DFT results

strontium metaniobate [P6₃/mcm] / DFT (r2SCAN) / density: 4.71 g/cm³ / energy above competing phases: 39 meV/atom / cohesive energy: 6.62 eV/atom [experiment: SrNb2O6 (monoclinic, P21/c): density 5.11 g/cm³ (298 K)]
sodium iron trifluoride [Cmcm] / DFT (r2SCAN) / density: 3.89 g/cm³ / energy above competing phases: 29 meV/atom / cohesive energy: 4.29 eV/atom
PNH₃Cl₃ [Pmn2₁] / r2SCAN+D4 / density: 2.00 g/cm³ / energy above competing phases: 100 meV/atom
rhodium niobium oxide (RhNbO₄) [Cmcm] / DFT (r2SCAN) / density: 6.48 g/cm³ / energy above competing phases: 32 meV/atom / cohesive energy: 5.91 eV/atom